First-principles data

We ran r2SCAN+rVV10 on Pb2BiAuTe2S3 [Pmmn] and found that its mean on site force constant (Pb) is 47 N/m, its mean on site force constant (Bi) is 84 N/m, its mean on site force constant (Au) is 142 N/m, its mean on site force constant (Te) is 89 N/m and its mean on site force constant (S) is 76 N/m.
We ran r2SCAN+rVV10 on C2H6N4O4PRb [Fdd2] and found that its mean on site force constant (Rb) is 37 N/m, its mean on site force constant (C) is 925 N/m, its mean on site force constant (P) is 991 N/m, its mean on site force constant (O) is 390 N/m, its mean on site force constant (N) is 789 N/m and its mean on site force constant (H) is 261 N/m.
We ran DFT-r2SCAN on beta-Li₃TaO₄ and found that its mean on site force constant (Li) is 55 N/m, its mean on site force constant (Ta) is 604 N/m and its mean on site force constant (O) is 223 N/m.
We ran DFT-r2SCAN on Ag2 S4 Sn1 Ti1 [Pmn2₁, #31] and found that its mean on site force constant (Ag) is 39 N/m, its mean on site force constant (Ti) is 261 N/m, its mean on site force constant (Sn) is 70 N/m and its mean on site force constant (S) is 110 N/m.
When In1 Mg2 O6 Sb1 [R3, #146] is calculated with DFT-r2SCAN, the mean on site force constant (Mg) is 172 N/m, the mean on site force constant (In) is 274 N/m, the mean on site force constant (Sb) is 583 N/m and the mean on site force constant (O) is 222 N/m.
We ran DFT-r2SCAN on K1 O12 P4 Y1 [C2/c, #15] and found that its mean on site force constant (K) is 32 N/m, its mean on site force constant (Y) is 214 N/m, its mean on site force constant (P) is 1038 N/m and its mean on site force constant (O) is 390 N/m.
When Ag1 In1 S4 Sn1 [Imma, #74] is calculated with DFT-r2SCAN, the mean on site force constant (Ag) is 50 N/m, the mean on site force constant (In) is 122 N/m, the mean on site force constant (Sn) is 159 N/m and the mean on site force constant (S) is 124 N/m.
When B1 Cu1 Se2 [Pna2₁, #33] is calculated with DFT-r2SCAN, the mean on site force constant (Cu) is 84 N/m, the mean on site force constant (B) is 182 N/m and the mean on site force constant (Se) is 200 N/m.
When Ba1 Ge4 O9 [P321, #150] is calculated with DFT-r2SCAN, the mean on site force constant (Ba) is 78 N/m, the mean on site force constant (Ge) is 539 N/m and the mean on site force constant (O) is 284 N/m.
When Mg1 P4 Si2 Zn1 [I4̄, #82] is calculated with DFT-r2SCAN, the mean on site force constant (Mg) is 120 N/m, the mean on site force constant (Zn) is 100 N/m, the mean on site force constant (Si) is 242 N/m and the mean on site force constant (P) is 199 N/m.
When Cl2 Nb1 Se2 [P1̄, #2] is calculated with r2SCAN+rVV10, the mean on site force constant (Nb) is 310 N/m, the mean on site force constant (Se) is 175 N/m and the mean on site force constant (Cl) is 89 N/m.
We ran r2SCAN+U on Mg1 Ni1 O6 Pt2 [Cmmm, #65] and found that its mean on site force constant (Mg) is 115 N/m, its mean on site force constant (Ni) is 376 N/m, its mean on site force constant (Pt) is 686 N/m and its mean on site force constant (O) is 291 N/m.
When Al1 In1 Se3 [Cmc2₁, #36] is calculated with r2SCAN+rVV10, the mean on site force constant (In) is 109 N/m, the mean on site force constant (Al) is 166 N/m and the mean on site force constant (Se) is 119 N/m.
When Au2 Ca1 O4 [I4₁/a, #88] is calculated with DFT-r2SCAN, the mean on site force constant (Ca) is 92 N/m, the mean on site force constant (Au) is 481 N/m and the mean on site force constant (O) is 223 N/m.
When NiCr2TiO6 [R3] is calculated with r2SCAN+U, the mean on site force constant (Ni) is 199 N/m, the mean on site force constant (Cr) is 349 N/m, the mean on site force constant (Ti) is 347 N/m and the mean on site force constant (O) is 229 N/m.
When Mn2 Ni1 O8 [P3̄, #147] is calculated with r2SCAN+U+rVV10, the mean on site force constant (Ni) is 203 N/m, the mean on site force constant (Mn) is 1082 N/m and the mean on site force constant (O) is 288 N/m.
When Ba1 Ir1 O6 Rh1 [P312, #149] is calculated with DFT-r2SCAN, the mean on site force constant (Ba) is 63 N/m, the mean on site force constant (Rh) is 544 N/m, the mean on site force constant (Ir) is 712 N/m and the mean on site force constant (O) is 209 N/m.
We ran DFT-r2SCAN on Hf2O(PO4)2 [Cmce] and found that its mean on site force constant (Hf) is 406 N/m, its mean on site force constant (P) is 1036 N/m and its mean on site force constant (O) is 354 N/m.
When C8H24Cl4N2Pb [Cmc21] is calculated with r2SCAN+rVV10, the mean on site force constant (N) is 970 N/m, the mean on site force constant (H) is 232 N/m, the mean on site force constant (Pb) is 74 N/m, the mean on site force constant (C) is 818 N/m and the mean on site force constant (Cl) is 38 N/m.
We ran DFT-r2SCAN on Ba1 P10 Si7 [P1, #1] and found that its mean on site force constant (Ba) is 39 N/m, its mean on site force constant (Si) is 240 N/m and its mean on site force constant (P) is 190 N/m.
When Cu2 Rb2 S4 Ti1 [P4₂/mcm, #132] is calculated with DFT-r2SCAN, the mean on site force constant (Rb) is 29 N/m, the mean on site force constant (Cu) is 66 N/m, the mean on site force constant (Ti) is 319 N/m and the mean on site force constant (S) is 130 N/m.
When Ge1 Li2 O4 Zn1 [Pc, #7] is calculated with DFT-r2SCAN, the mean on site force constant (Li) is 77 N/m, the mean on site force constant (Zn) is 190 N/m, the mean on site force constant (Ge) is 592 N/m and the mean on site force constant (O) is 246 N/m.
We ran DFT-r2SCAN on O4 Rb4 Sn1 [P1̄, #2] and found that its mean on site force constant (Rb) is 42 N/m, its mean on site force constant (Sn) is 457 N/m and its mean on site force constant (O) is 137 N/m.
We ran DFT-r2SCAN on Ti3InO [Cmcm] and found that its mean on site force constant (Ti) is 166 N/m, its mean on site force constant (In) is 151 N/m and its mean on site force constant (O) is 199 N/m.
When Cd1 Mg2 O4 Zn1 [I4̄2m, #121] is calculated with DFT-r2SCAN, the mean on site force constant (Mg) is 205 N/m, the mean on site force constant (Cd) is 164 N/m, the mean on site force constant (Zn) is 173 N/m and the mean on site force constant (O) is 195 N/m.
We ran r2SCAN+rVV10 on Ga2 Te5 [I4/m, #87] and found that its mean on site force constant (Ga) is 122 N/m and its mean on site force constant (Te) is 92 N/m.
We ran r2SCAN+U on Mg14 Ni1 O16 V1 [P4/mmm, #123] and found that its mean on site force constant (Mg) is 189 N/m, its mean on site force constant (Ni) is 207 N/m, its mean on site force constant (V) is 297 N/m and its mean on site force constant (O) is 199 N/m.
When lacunar spinel AlMo₄S₈ [F4̄3m, #216] is calculated with DFT-r2SCAN, the mean on site force constant (Al) is 194 N/m, the mean on site force constant (Mo) is 356 N/m and the mean on site force constant (S) is 194 N/m.
We ran DFT-r2SCAN on RbLaO2 [R-3m] and found that its mean on site force constant (Rb) is 40 N/m, its mean on site force constant (La) is 186 N/m and its mean on site force constant (O) is 87 N/m.
When orthorhombic NdCoO₃ is calculated with r2SCAN+U, the mean on site force constant (Nd) is 219 N/m, the mean on site force constant (Co) is 410 N/m and the mean on site force constant (O) is 205 N/m.
We ran DFT-r2SCAN on α-Si₃N₄ and found that its mean on site force constant (Si) is 579 N/m and its mean on site force constant (N) is 462 N/m.
When Ag4 Au4 In1 [I4/mmm, #139] is calculated with DFT-r2SCAN, the mean on site force constant (Ag) is 75 N/m, the mean on site force constant (Au) is 74 N/m and the mean on site force constant (In) is 77 N/m.